Calculated properties

Compound & Symmetry & lab value & Functional & Result \\
\hline
CrP2 & C2/m & - & r2SCAN+rVV10 & theoretical density 5.07 g/cm^3; E$_{hull}$ (compound itself excluded from the hull) 56 meV/atom; cohesive energy per atom 4.00 eV per atom; electronic DOS g(E$_F$) 0.20 per eV per atom \\
F$_2$O$_3$S$_2$ & P1 & - & r2SCAN+D4 & theoretical density 2.04 g/cm^3 \\
CuKSe & P$\bar{6}$m2 & - & r2SCAN+rVV10 & theoretical density 4.26 g/cm^3; cohesive energy per atom 3.38 eV per atom \\
BaCrSe$_3$ & P2$_1$ & - & r2SCAN+rVV10 & theoretical density 5.14 g/cm^3; E$_{hull}$ (compound itself excluded from the hull) 26 meV/atom; cohesive energy per atom 4.19 eV per atom \\
Al$_2$Cu$_4$Pt & R$\bar{3}$m & - & r2SCAN meta-GGA & theoretical density 9.35 g/cm^3; E$_{hull}$ (compound itself excluded from the hull) 55 meV/atom; cohesive energy per atom 4.45 eV per atom; electronic DOS g(E$_F$) 0.30 per eV per atom \\
chalcopyrite silver indium ditelluride & - & density 6.12 g/cm³ (chalcopyrite, X-ray), cohesive energy 2.68 eV per atom (heat of atomization) & r2SCAN+rVV10 & theoretical density 5.93 g/cm^3; E$_{hull}$ (compound itself excluded from the hull) -20 meV/atom; cohesive energy per atom 3.03 eV per atom \\
AsLiSSi & P3m1 & - & r2SCAN meta-GGA & theoretical density 2.87 g/cm^3; E$_{hull}$ (compound itself excluded from the hull) 33 meV/atom; cohesive energy per atom 3.79 eV per atom \\
LiMnP & Fddd & LiMnP (LiMnP type, P4/nmm): density 3.05 g/cm³ (measured density) & r2SCAN+rVV10 & theoretical density 3.23 g/cm^3; E$_{hull}$ (compound itself excluded from the hull) 19 meV/atom; cohesive energy per atom 3.61 eV per atom \\
CuSScSe & C2/m & - & r2SCAN meta-GGA & theoretical density 4.65 g/cm^3; E$_{hull}$ (compound itself excluded from the hull) 1 meV/atom; cohesive energy per atom 4.74 eV per atom \\
OsRuTa & Pnma & - & DFT (PBE) & theoretical density 16.95 g/cm^3; cohesive energy per atom 7.98 eV per atom; electronic DOS g(E$_F$) 0.71 per eV per atom \\